Computed values

CdSn4Se5 (I4/m, #87) | PBEsol | enthalpy of formation: -0.4 eV/atom
Sr4CuSbTe3 (P6_3/mmc, #194) | r2SCAN+rVV10 | calculated lowest direct bandgap: 1.36 eV
Hg2ZnSe3 (Cc), interstitial H | the study of a defect in HSE06 (with r2SCAN+rVV10's lattice and size correction) | E_f(H_i⁺, EF = E_VBM) from HSE06 referenced to H2(g): 0.63 eV
Hg2ZnS3 (Cmc2_1, #36) | the RPA on the rivals' mixture (on r2SCAN's orbitals) | RPA energy relative to competing phases: 33 meV/atom
MgCdPbZnSe4 (I-4, #82) | PBEsol | hole effective mass mh* harmonically averaged over directions: 0.645 m₀ | Voigt–Reuss–Hill shear modulus: 7.21 GPa | Young's modulus E in the Hill approximation: 20.59 GPa | max. Γ phonon freq. (computed cell): 262.6 1/cm | formation energy referenced to the I-42m phases of Mg2PbZnSe4 and Cd2PbZnSe4: 0.897 meV/atom | Poisson's ratio (Voigt–Reuss–Hill average): 0.427
Rb2In2TeS3 (C2/c, #15), gap: G0W0, wavelength: 193, period: 100, width: 30, height: 150 | r2SCAN+rVV10 with the gap of G₀W₀@r2SCAN, with independent particles | Re(ñ) of the film at 193 nm: 2.38 | Im(ñ) of the film at 193 nm: 1.16
Ca2Ge3O8 (C2/m), Ca on Ge's site, site 4h at 0 0.26 0.5 | HSE06 (remark: further charges may be stable) | (1-/2-) thermodynamic transition level above the valence band edge: 1.47 eV | (1-/2-) thermodynamic transition level below the conduction band edge: 3.59 eV
Ba2Cr2OSe2F2 (I4/mmm, #139) | r²SCAN | Se 4p electron count per atom (filled states): 5.1 | Se 4p-band center vs. EF (occupied states): -3.63 eV | F 2p electron count per atom (filled states): 5.7 | F 2p-band center vs. EF (occupied states): -6.13 eV
AcRhTeO6 (P312, #149) | r²SCAN | bulk-to-shear modulus ratio: 2.85 | longitudinal speed of sound: 5.43 km/s | transverse elastic wave velocity vt: 2.65 km/s | mean acoustic wave velocity: 2.98 km/s | Debye temperature: 365 K | glass limit of κ_lat: 1.0 W m-1 K-1
Zn2SeTe (R3m) | HSE06 (remark: doubtful: it includes the strain energy of another functional's geometry) | enthalpy of formation: -0.7 eV/atom
KBr2Cl6 (C2/c) | r2SCAN+rVV10 | DOS(EF): 0.45 per eV per atom
CaPd2Al (P6_3/mmc, #194) | r²SCAN | ε2^inter(3 eV): 6.1 | ε2^inter(5 eV): 3.3
TaTi2AlB8 (P6/mmm, #191) | r²SCAN | enthalpy of formation: -0.7 eV/atom
Sr2RuH6 (Fm-3m, #225) | r²SCAN | 1D u_rms(Sr) at 0 K: 0.042 angstrom | 1D u_rms(Ru) at 0 K: 0.036 angstrom | 1D u_rms(H) at 0 K: 0.140 angstrom
HfTiMnCo (P4mm, #99) | PBEsol (remark: without LO-TO splitting) | highest Γ-point phonon frequency: 308 1/cm
Zr9Mo4P (P63/mmc) | r²SCAN | principal EFG component Vzz at the P site: -2.74 ×10²¹ V/m² | P-site field-gradient asymmetry parameter: 0.00
Cs2S2O3·H2O (C2/m) | r²SCAN (remark: without LO-TO splitting) | highest Γ-point phonon frequency: 3507 1/cm
ZrSbSe4 (C2/m) | r2SCAN+rVV10 (remark: metallic, and in good metals electrons carry most of the heat) | bulk-to-shear modulus ratio: 1.89 | longitudinal speed of sound: 3.17 km/s | transverse elastic wave velocity vt: 1.76 km/s | mean acoustic wave velocity: 1.96 km/s | Debye temperature: 195 K | glass limit of κ_lat: 0.42 W m-1 K-1
bixbyite In2O3, substitutional zirconium impurity at the indium site neighboring a substitutional carbon impurity at the oxygen site | r²SCAN (remark: C_O–Zr_In(+2) has rearranged away from the named sites) | (2+/0) thermodynamic transition level above the valence band edge: 1.65 eV
VH2 (I4/mmm, #139) | r²SCAN | largest sphere-integrated spin magnetic moment: 1.31 μ_B
scheelite-type ScVO4 (I41/a) | r2SCAN shifted to the HSE06 gap | threshold energy for direct absorption of 1 per micrometer: 4.02 eV | calculated absorption onset relative to the band gap: 0.04 eV | threshold energy for direct absorption of 10 per micrometer: 4.43 eV | 589 nm absorption coefficient due to k-conserving transitions: 0.00 per μm | ideal solar cell efficiency for a 0.5 μm thick absorber with direct absorption only: 0.0 %
TiW2Mn (F-43m, #216) | r²SCAN | abs(m_spin) on Mn (SOC): 2.60 μ_B
Y3HfIr4 (P4/mmm, #123) | r²SCAN | ε2^inter(3 eV): 8.8 | ε2^inter(5 eV): 12
BiGa2Al(BO3)4 (C2, #5) | r²SCAN | rms displacement u_rms of O along [100] at T = 298 K: 0.079 angstrom | rms displacement u_rms of O along [010] at T = 298 K: 0.072 angstrom | root-mean-square displacement of oxygen along the c axis at 298 K: 0.074 angstrom
CsPb2MoF8 (P-1) | r2SCAN+U | calculated band gap Eg: 3.3 eV
Rh4SnSb (Cmcm) | r²SCAN | ρλ along the worst axis: 23.1 ×10⁻¹⁶ Ω m²
NdZnGa3 (I4mm, #107) | PBEsol with the coupling to phonons | Sommerfeld constant γ: 3.08 mJ/(mol K²)
MgAs2 (P2_1/m, #11) | r²SCAN | density of states within about 0.2 eV of the Fermi energy: 0.142 states/eV per atom
Rb2Na3ReO6 (C2/m, #12), substitutional magnesium impurity at the sodium site, Wyckoff position 4h (0, 0.17, 0.5) | r2SCAN with HSE06 band edges (remark: further charges may be stable) | photoluminescence linewidth at 300 K for recombination of a valence-band hole with the defect in charge state 0: 0.62 eV
HfSiO4 (I4_1/amd, #141), at T = 600 K | r²SCAN | 100 × F_cubic/F_harmonic at classical thermal displacements: 17 | percentage contribution of four-phonon processes to the scattering of heat-carrying phonons: 7 | 100 × κC/(κP + κC): 5
Ba7Ti2Ta4O21 (R-3m, #166) | r²SCAN | conduction-band effective mass: 2.60 m₀
Mg16Al12S (R3m, #160) | r²SCAN | Al-3p N(EF) per eV per Al atom: 0.36 | S-3p N(EF) per eV per S atom: 0.31